Calculations on trigonal C1 Ge2 Si2 Sn1 (space group P3m1) with PET-OMat-S (machine-learned potential) yield a unit cell volume of 239.4 Å³, a number of atoms in the cell of 12 and a volume per atom of 19.95 Å³. With r2SCAN meta-GGA, we obtain for orthorhombic O2 Si1 (space group Ima2) a unit cell volume (24 atoms) of 428.6 Å³ and a volume per atom of 17.86 Å³. Calculations on trigonal C2 Ti3 (space group P-3m1) with DFT (PBEsol) yield a unit cell volume of 58.83 Å³, a number of atoms in the cell of 5 and a volume per atom of 11.77 Å³. With r2SCAN meta-GGA, we obtain for rhombohedral C1 Cu1 Ta2 (space group R-3m) a unit cell volume (hexagonal axes, 12 atoms) of 164.3 Å³.